Ba2MgNbO6(210) slab [No. 225]; r²SCAN; γ_surf 0.93 J/m^2
BaZnO2(010) slab [No. 63], terminated by O over Ba; r²SCAN; γ_surf 0.91 J/m^2
Rb3Nb(O2)4 [I-42m], (001) surface; r²SCAN (remark: may be polar); γ_surf 0.51 J/m^2
Zr4PtAg(110) slab [No. 123], film 9.4 angstroms in thickness; PBEsol; γ_surf 1.87 J/m^2
Sr6P3N(0001) slab [No. 148]; r²SCAN+rVV10; γ_surf 0.72 J/m^2
Ga3AlAs3Sb [R3m], (11-20) surface, 6.1 Å film; PBEsol; γ_surf 0.68 J/m^2
SrMg3Ga2(311) slab [No. 12]; r²SCAN; γ_surf 0.78 J/m^2
Tl2ZnSiS4 [I-4], (112) surface; r²SCAN+rVV10; γ_surf 0.42 J/m^2
AgZn2AlS4(001) slab [No. 121]; r²SCAN; γ_surf 0.63 J/m^2
scheelite-type GdVO4(110) slab, terminated by a half-occupied layer of O over a half-occupied layer of O and GdV; r²SCAN; γ_surf 1.20 J/m^2
ScInS2 [R-3m], (0001) surface, ending in half a plane of In over S; r²SCAN; γ_surf 0.05 J/m^2
Ta3W2Mo2(100) slab [No. 2], film 8.1 angstroms in thickness; rev-vdW-DF2 (remark: doubtful: it includes the strain energy of another functional's geometry); γ_surf 3.42 J/m^2
BaCa2MgSi2O8 [P-3], (0001) surface, ending in half a plane of BaO2 over Si; r²SCAN; γ_surf 1.07 J/m^2
Ru4Si3 [Pnma], (100) surface, ending in Ru (out of Ru3Si) over Ru (out of Ru3Si), Si, half a plane of Ru2Si2, Ru2Si (out of Ru3Si), Ru2Si (out of Ru3Si) and Si; r²SCAN; γ_surf 2.52 J/m^2
Zr4O(0001) slab [No. 148], terminated by 3 Zr over O, 3 Zr and O; r²SCAN; γ_surf 1.99 J/m^2
Fe3Al2Si4(001) slab [No. 63], terminated by a half-occupied layer of FeSi2 over Fe; r²SCAN; γ_surf 2.31 J/m^2
Ruddlesden-Popper Sr3Fe2O6(100) slab [No. 139]; r²SCAN; γ_surf 0.96 J/m^2
RbNi4Pb4Bi8 [P21], (010) surface, no spin; r²SCAN; γ_surf 0.08 J/m^2
Co5AlSi2(100) slab [No. 123]; r²SCAN; γ_surf 2.01 J/m^2
Nb2Fe [I4/mmm], (110) surface; r²SCAN; γ_surf 2.43 J/m^2
CoNi3Ge4(012) slab [No. 11], treated as non-magnetic; RPBE; γ_surf 1.10 J/m^2
W2Mn3Si(11-23) slab [No. 194]; r²SCAN; γ_surf 2.79 J/m^2
ZnAl2SnN4 [P-42m], (212) surface; r²SCAN (remark: may be polar); γ_surf 2.33 J/m^2
Mn3Fe [P4/mmm], (221) surface; r²SCAN; γ_surf 2.04 J/m^2
Sc3P2(101) slab [No. 62], terminated by Sc over Sc and ScP2; r²SCAN; γ_surf 1.35 J/m^2
VW8(100) slab [No. 139], film 4.7 angstroms in thickness; r²SCAN; γ_surf 4.23 J/m^2
Ta3V7Si6(112) slab [No. 8]; r²SCAN; γ_surf 2.63 J/m^2
Hf3Zr3GaBi2 [P-62m], (10-10) surface, 6.6 Å film; HSE06 (remark: doubtful: it includes the strain energy of another functional's geometry); γ_surf 1.53 J/m^2
Sc6Zr2N(10-10) slab [No. 164]; r²SCAN; γ_surf 1.45 J/m^2
RhNi3(100) slab [No. 139], film 3.5 angstroms in thickness; HSEsol (remark: doubtful: it includes the strain energy of another functional's geometry); γ_surf 2.10 J/m^2
WMo2Co2(110) slab [No. 107], film 10.9 angstroms in thickness; r²SCAN; γ_surf 2.88 J/m^2
Sr5Cr3F19 [P1], (001) surface; r²SCAN (remark: perhaps lowered by a distortion); γ_surf 0.64 J/m^2